Within DFT (r2SCAN), interstitial P in MoPt3Si4 (Pnma) (remark: with the framework broken) is found to have a binding energy of a single interstitial P atom of -3.92 eV.